First-principles data

We ran r2SCAN on Al1 Ge1 Rh1 (F4̄3m, no. 216) and found that its magnetic moment is 0.00 μB per formula unit.
When V12Ga3Ge (Pmmm) is calculated with r2SCAN, the magnetic moment is 5.46 μB per formula unit.
We ran r2SCAN on B1 La1 N2 (R3̄c, no. 167) and found that its magnetic moment is 0.00 μB per formula unit.
We ran r2SCAN on Ba3 O7 Ti2 (C2, no. 5) and found that its magnetic moment is 0.00 μB per formula unit.
When Co16 Si15 Sn1 (R3, no. 146) is calculated with r2SCAN, the magnetic moment is 0.00 μB per formula unit.
We ran r2SCAN on As1 Fe1 Mn1 Ni1 (Cmcm, no. 63) (remark: the magnetic order is undecided) and found that its magnetic moment is 0.00 μB per formula unit.
When B4 Ir4 Y1 (P4₂/n, no. 86) is calculated with r2SCAN, the magnetic moment is 0.00 μB per formula unit.
We ran r2SCAN on K2 Li1 O6 Os2 (R3̄, no. 148) (remark: another spin order may be lower) and found that its magnetic moment is 1.15 μB per formula unit.
We ran r²SCAN+U+rVV10 on As1 O3 Ti1 (Pmm2, no. 25) and found that its magnetic moment is 0.00 μB per formula unit.
We ran HSE06 on Be3 Se1 Te2 (Cmc2₁, no. 36) and found that its magnetic moment is 0.00 μB per formula unit.
When B2 Mg1 O6 Si1 (R3̄, no. 148) is calculated with r2SCAN, the magnetic moment is 0.00 μB per formula unit.
We ran PBE on CoPtAl2 (P3m1) (remark: another spin order may be lower) and found that its magnetic moment is 1.22 μB per formula unit.
When Fe2 Zn1 (Cmcm, no. 63) is calculated with r2SCAN, the magnetic moment is 5.19 μB per formula unit.
We ran r2SCAN on Ag1 Al1 O4 Zn2 (I4̄2m, no. 121) and found that its magnetic moment is 0.00 μB per formula unit.
When Ag1 Br2 (P4/nmm, no. 129) is calculated with rev-vdW-DF2, the magnetic moment is 0.00 μB per formula unit.
When Li2 Pb2 Te3 (R3̄m, no. 166) is calculated with r²SCAN+rVV10, the magnetic moment is 0.00 μB per formula unit.
When K2MoO4 (I41/a) is calculated with r2SCAN, the magnetic moment is 0.00 μB per formula unit.
When NiIrSi2 (Pmn21) is calculated with r²SCAN+rVV10, the magnetic moment is 0.00 μB per formula unit.
We ran r2SCAN on Ni1 Sb6 Ti2 (I4/m, no. 87) and found that its magnetic moment is 0.67 μB per formula unit.
When Li2CrMoO4 (Imma) is calculated with r²SCAN+U, the magnetic moment is 0.00 μB per formula unit.
When MgAl2TiO6 (P63mc) is calculated with r2SCAN, the magnetic moment is 0.00 μB per formula unit.
When Cr1 Hf1 O6 Ti1 (P4₂nm, no. 102) is calculated with r²SCAN+U, the magnetic moment is 2.00 μB per formula unit.
We ran PBE on C1 Ni3 W1 (Pm3̄m, no. 221) and found that its magnetic moment is 1.6 μB per formula unit.
When LiNb3O8 (C2/c) is calculated with HSE06, the magnetic moment is 0.00 μB per formula unit.